Computed values

Within r²SCAN, Zr₅Ir in C2/m is found to have a D(EF) with spin-orbit interaction of 1.13 per eV per atom and a cohesive energy Ec including the spin-orbit interaction of 6.03 eV/atom.

LaSnB12 in Fm-3m was studied in r²SCAN, where its D(EF) with spin-orbit interaction equals 0.08 per eV per atom.

Ti₄WRu₃ in P4/mmm was studied in r²SCAN, where its D(EF) with spin-orbit interaction equals 0.42 per eV per atom and its cohesive energy Ec including the spin-orbit interaction equals 6.17 eV/atom.

CeNpAsO in P21 was studied in r2SCAN+rVV10, where its D(EF) with spin-orbit interaction equals 0.73 per eV per atom.

Pd₁₅PtBi₄ in P4/mmm was studied in r²SCAN, where its D(EF) with spin-orbit interaction equals 0.47 per eV per atom.

Zr₅Si₂Sb₂ in Cmce was studied in r²SCAN, where its D(EF) with spin-orbit interaction equals 0.47 per eV per atom.

NbNiTe5 in Cmcm was studied in r2SCAN+rVV10, where its D(EF) with spin-orbit interaction equals 0.29 per eV per atom.

CaAu₂Si in Cmcm was studied in r²SCAN, where its D(EF) with spin-orbit interaction equals 0.41 per eV per atom.

Au3AlSn2 in Pm was studied in r²SCAN, where its D(EF) with spin-orbit interaction equals 0.40 per eV per atom.

Within r²SCAN, Sc₃PtGa₂ in P4/mmm is found to have a D(EF) with spin-orbit interaction of 0.35 per eV per atom.

SrCaIrO₆ in P3̄1c was studied in r²SCAN, where its D(EF) with spin-orbit interaction equals 0.46 per eV per atom.

La₂Ag₄InSn₃ in P4̄m2 was studied in r²SCAN, where its D(EF) with spin-orbit interaction equals 0.36 per eV per atom.

Within r²SCAN, NbPt₃Al₂ in P4/mmm is found to have a D(EF) with spin-orbit interaction of 0.46 per eV per atom and a cohesive energy Ec including the spin-orbit interaction of 5.71 eV/atom.

Within r²SCAN, Sc₅Pd₄Au in P4/mmm is found to have a D(EF) with spin-orbit interaction of 0.67 per eV per atom.

Within r²SCAN, ZrTcSb in I4/mmm is found to have a D(EF) with spin-orbit interaction of 0.69 per eV per atom.

Within r²SCAN, TaMnB3 in Cmcm is found to have a D(EF) with spin-orbit interaction of 0.27 per eV per atom and a cohesive energy Ec including the spin-orbit interaction of 6.49 eV/atom.

Within r²SCAN, LaPt3Sb in I4mm is found to have a D(EF) with spin-orbit interaction of 0.48 per eV per atom.

Within r2SCAN+rVV10, Te₃Se in Cmmm is found to have a D(EF) with spin-orbit interaction of 0.57 per eV per atom.

Within r2SCAN+rVV10, GeNbTe in P4/nmm is found to have a D(EF) with spin-orbit interaction of 0.48 per eV per atom.

WFe14Ge in Cmmm was studied in r²SCAN, where its D(EF) with spin-orbit interaction equals 0.57 per eV per atom.

Within r²SCAN, ScMnPt₂ in I4/mmm is found to have a D(EF) with spin-orbit interaction of 0.34 per eV per atom and a cohesive energy Ec including the spin-orbit interaction of 5.37 eV/atom.

Within r²SCAN, YbFeNiGe₂ in I4̄m2 is found to have a D(EF) with spin-orbit interaction of 1.62 per eV per atom.

Within r²SCAN, ZrTa₄ in I4/m is found to have a D(EF) with spin-orbit interaction of 1.30 per eV per atom and a cohesive energy Ec including the spin-orbit interaction of 7.04 eV/atom.

Ba₂SrGa₂Sn₂ in Immm was studied in r²SCAN, where its D(EF) with spin-orbit interaction equals 0.29 per eV per atom.

Within r²SCAN, LiSr₂Pt₄Si₃ in P4̄m2 is found to have a D(EF) with spin-orbit interaction of 0.52 per eV per atom.

PtV₂Se₆ in C2/m was studied in r2SCAN+rVV10, where its D(EF) with spin-orbit interaction equals 0.35 per eV per atom.

Within r²SCAN, Hf₃Pd₂In₃ in P6̄2m is found to have a D(EF) with spin-orbit interaction of 0.56 per eV per atom.

Rh₁₂Ir₃Pt in P4/mmm was studied in r²SCAN, where its D(EF) with spin-orbit interaction equals 1.15 per eV per atom and its cohesive energy Ec including the spin-orbit interaction equals 5.49 eV/atom.

CoIr3 in C2/m was studied in r²SCAN, where its D(EF) with spin-orbit interaction equals 0.81 per eV per atom and its cohesive energy Ec including the spin-orbit interaction equals 5.95 eV/atom.

Ti4TaMo in C2/m was studied in r²SCAN, where its D(EF) with spin-orbit interaction equals 1.19 per eV per atom.

Within r²SCAN, CeAu₂Al₂ in P4/nmm is found to have a D(EF) with spin-orbit interaction of 0.56 per eV per atom.

CaCePt4 in F-43m was studied in r²SCAN, where its D(EF) with spin-orbit interaction equals 1.14 per eV per atom.